Simulation summary

Formula; Space group; Case; Theory; Remark; Result
amorphous Mg59Si41 oxide; -; -; a learned potential; -; "ρ 2.729 g/cm^3; atomic number density 81.805 atoms/nm³; average cation coordination 4.516"
Ir (111) on top of NiSi (111); -; -; r2SCAN+rVV10; this method failed its lab check; "interface separation energy 4.41 J m-2; Wad (capped at 2γ_metal) 4.41 J m-2; Young's contact angle 59 °"
RuCuAl3; I4mm, no. 107; (110) surface, 8.8 Å thick layer; DFT-LDA; doubtful: it includes the strain energy of another functional's geometry; surface formation energy 1.51 J m-2
BaPt2P3; P21/c, no. 14; hole transport; HSE06 + spin-orbit coupling; -; maximum S²σ/τ at 300 K for abs(S) ≥ 100 μV/K 9.5 ×10¹⁰ W/(m K² s)
NiPt3B2; Pm, no. 6; -; r2SCAN meta-GGA; -; average interband contribution to Im(ε) in the 800–2500 nm range 19
NaLiSb2Se4; R-3m; -; r2SCAN meta-GGA; -; magnetic moment per atom 0.00 μ_B/atom
Ti3FeIr2GaAl2; Amm2; -; r2SCAN meta-GGA; -; DOS at EF with SOC 0.30 per eV per atom
Ca2TiF6; Immm, no. 71; -; r2SCAN+U; the magnetic order is undecided; "highest magnetic moment on any atom 1.49 μ_B; Js 0.20 T; energy change from FM to the most stable non-FM ordering 0.0 meV per magnetic atom"
CsOH; Pnma; interstitial Li, in the growth that favours it most; r2SCAN with HSE06 band edges; -; formation energy with the Fermi level at midgap 0.38 eV
Sr2BiNiO6; I4/m; -; r2SCAN+U; -; nickel site moment 1.07 μ_B
Zr3CoIn; C2/m; -; r2SCAN meta-GGA; -; "average Bader charge of Zr 0.86 e; average Bader charge of Co -1.75 e; average Bader charge of In -0.83 e"
α-sodium disulfide; -; hole transport; r2SCAN + spin-orbit coupling; The undoped crystal's own electrons and holes change the coefficient by 10 μV/K or more up to 10¹⁸ per cm³ at 900 K, and the second set's often at heavier doping and lower temperature too. Those values hang on the gap, and on giving electrons and holes the same relaxation time. r2SCAN usually makes a gap too narrow. HSE06 gives these bands a gap of 1.89 eV; "Seebeck coefficient S at T = 900 K and doping concentration 1e+18 cm⁻³ 605 uV/K; Seebeck coefficient S at T = 900 K and doping concentration 1e+19 cm⁻³ 556 uV/K; Seebeck coefficient S at T = 900 K and doping concentration 1e+20 cm⁻³ 361 uV/K; Seebeck coefficient S at T = 900 K and doping concentration 1e+21 cm⁻³ 179 uV/K"
TiVRu2; Fm-3m, no. 225; -; r2SCAN meta-GGA; -; "elastic stiffness C11 401 GPa; elastic stiffness C12 159 GPa; elastic stiffness C44 96.7 GPa"
ScTi5Fe6; Immm, no. 71; -; r2SCAN meta-GGA; -; "L* (CIELAB colour) 81; colour parameter a* 1; color parameter b* 0.00; chroma in the CIE L*a*b* colour space 1"
SrAgSbTe3; P21/m, no. 11; -; r2SCAN+rVV10 shifted to the HSE06 gap; -; "calculated energy difference ΔE (absorption onset minus band gap) 0.37 eV; direct-transition absorption onset at α = 10 × 10⁴ cm⁻¹ 1.83 eV; direct absorption coefficient at 589 nm 18 per μm; η_max of an ideal 0.5 μm thick solar cell (direct transitions only) 22.7 %"
Cu2CdSnSe2S2; C2, no. 5; Mg_Cu, under the most favorable growth conditions for the defect; r2SCAN with HSE06 band edges; -; "energy of formation for net charge +1 with the electron chemical potential at the VBM -0.04 eV; energy of formation for net charge 0 with the electron chemical potential at the VBM 0.81 eV"